Calculations on BP(110) (F4̄3m)/RbIO₃(112̄0) (R3m), lattice match 2 with r²SCAN+rVV10 yield a work of separation (WoS) of 1.43 J m-2, a d_min (film–substrate) of 1.28 Å and an interfacial dipole of 0.867 eV.
With DFT-r2SCAN, we obtain for Ni₅SnSi (space group P4/mmm) an imaginary part of the interband dielectric function at 3 eV of 9.2 and an imaginary part of the interband dielectric function at 5 eV of 6.7.
With HSE06 + SOC, we obtain for hole transport in Al(TeO₃)F (space group P2₁/c) a thermoelectric power at 300 K and a carrier density of 1e+18 cm⁻³ of 632 uV/K, a thermoelectric power at 300 K and a carrier density of 1e+19 cm⁻³ of 434 uV/K, a thermoelectric power at 300 K and a carrier density of 1e+20 cm⁻³ of 240 uV/K and a thermoelectric power at 300 K and a carrier density of 1e+21 cm⁻³ of 80 uV/K.
Calculations on C14H13BrO4 (space group P-1) with r²SCAN+rVV10 yield a zz component of the Br electric-field-gradient tensor in its principal axis system of 72.9 ×10²¹ V/m², a ηQ(Br) of 0.06, an abs(CQ) for Br of 544 MHz and a position of the highest-frequency peak in the bromine NQR spectrum of 272 MHz.
Calculations on a neutral Rh vacancy in ScRhZn4 (space group F-43m) (24-atom cell) with DD-r²SCANH yield a calculated E_gap (HOMO-LUMO) of 0.000 eV.
With DFT-r2SCAN, we obtain for the (100) surface of LaScF₆ (space group Fm3̄m) (terminated by F over LaScF₄) a position of filled surface states above the valence band edge of 1.01 eV, an energy separation of unfilled surface states below the conduction-band bottom of 0.37 eV and a mean of the two principal surface stresses (tension positive) of 0.3 N/m.
Calculations on Ag₃ReCl₂F₆ (space group C2/m) with DFT-r2SCAN yield a net magnetization of 0.00 μ_B/atom.
With DFT-PBEsol, we obtain for WMoPt2 (space group Pmmm) (remark: without LO-TO splitting) a top zone-centre optical mode of 202 1/cm.
With DFT-r2SCAN, we obtain for VCrGaC (space group P3̄m1) an abs(CQ) for Cr of 4.34 MHz, a position of the highest-frequency peak in the chromium NQR spectrum of 2.22 MHz, a zz component of the Ga electric-field-gradient tensor in its principal axis system of -12.9 ×10²¹ V/m², a ηQ(Ga) of 0.05, an abs(CQ) for Ga of 53.2 MHz and a position of the highest-frequency peak in the gallium NQR spectrum of 26.6 MHz.
With r²SCAN+rVV10, we obtain for Cs₂KGdBr₆ (space group Fm3̄m) a DOS-weighted average of E − E_VBM over occupied Gd 4f states of -3.33 eV, a bromine 4p occupation number per atom of 5.6 and a DOS-weighted average of E − E_VBM over occupied Br 4p states of -0.93 eV.
With DFT-r2SCAN, we obtain for the (001) surface of La₃Si₄ (space group Immm) an E_vac − EF of 2.32 eV.
With DFT-r2SCAN, we obtain for LaYMn4Ge4 (space group P4/mmm) (remark: metallic, and in good metals electrons carry most of the heat) a B/G of 1.50, a longitudinal speed of sound of 4.87 km s⁻¹, a transverse elastic wave velocity vt of 2.89 km s⁻¹, an average sound velocity of 3.20 km s⁻¹, a ΘD of 358 K and a κ_min of 0.84 W/(m·K).